{"formula": "CuNi4La", "sg": "No. 216", "xc": "HSE06", "unit-cell volume [Å³]": 339.7, "number of formula units Z": 4}
{"formula": "In5NSb4", "sg": "No. 82", "xc": "SevenNet-0 (machine-learned potential)", "cell volume (20 atoms) [Å³]": 630.2}
{"formula": "AlInN2", "sg": "No. 156", "xc": "PBEsol", "conventional cell volume [Å³]": 51.61, "number of formula units Z": 1}
{"formula": "scheelite YLiF4", "xc": "r²SCAN", "volume of the conventional unit cell [Å³]": 285.4, "number of formula units Z": 4}
{"formula": "Pb2SiC", "sg": "No. 25", "xc": "PET-MAD-S 1.6 (machine-learned potential)", "volume of the unit cell (Z = 1) [Å³]": 97.42}
{"formula": "Ru5Ti2W", "sg": "No. 42", "xc": "HSE06", "remark": "doubtful: it relaxed to a cell whose proportions differ from the given one's by over 8%", "volume of the unit cell (Z = 4) [Å³]": 454.6}
{"formula": "ZnCuRbTe2", "sg": "No. 119", "xc": "HSEsol", "unit-cell volume [Å³]": 276.5, "number of formula units Z": 2}
{"formula": "Cu3Au-type Ni3Mn", "xc": "r²SCAN", "cell volume V (Z = 1) [Å³]": 44.67}
{"formula": "CaSe3", "sg": "No. 63", "xc": "r2SCAN+rVV10", "volume of the conventional unit cell [Å³]": 422.6, "number of formula units Z": 4, "volume per atom [Å³]": 26.41}
{"formula": "SbAsS3", "sg": "No. 62", "xc": "r2SCAN+rVV10", "conventional cell volume [Å³]": 473.2, "number of formula units Z": 4}
{"formula": "Nb2HfC2", "sg": "No. 166", "xc": "r²SCAN", "volume of the conventional unit cell (hexagonal axes) [Å³]": 201.8, "number of atoms in the cell": 15}
{"formula": "AuSb", "sg": "I4/mmm", "xc": "vdW-DF3-opt2", "volume of the conventional unit cell [Å³]": 187.4, "number of formula units Z": 4}